Simulation summary

[r2SCAN] orthorhombic Ir5RhMo2 (space group #38), Mössbauer signal from 193Ir nuclei: mean isomer shift against Ir metal = 0.61 mm/s
[r2SCAN] tetragonal Ir4TaY2Ge3 (space group #115), Mössbauer signal from 193Ir nuclei: mean isomer shift against Ir metal = 0.41 mm/s
[r2SCAN] orthorhombic Ir2Zr3Sc (space group #26), Mössbauer signal from 193Ir nuclei: mean isomer shift against Ir metal = 2.49 mm/s
[r2SCAN] rhombohedral Ir8Y3Sr (space group #160), Mössbauer signal from 193Ir nuclei: mean isomer shift against Ir metal = 1.09 mm/s
[r2SCAN] tetragonal Ir4RhNi (space group #123), Mössbauer signal from 193Ir nuclei: mean isomer shift against Ir metal = 0.33 mm/s
[r2SCAN] tetragonal AlIr4Mg3 (space group #123), Mössbauer signal from 193Ir nuclei: mean isomer shift against Ir metal = -0.27 mm/s